Calculated properties

- CrTi2ZrN4 [R3m], (11-20) surface, 7.6 Å film: HISS computed band gap 0.00 eV
- Ag2ZnCd [I-4m2]: hybrid DFT (HSE06) computed band gap 0.00 eV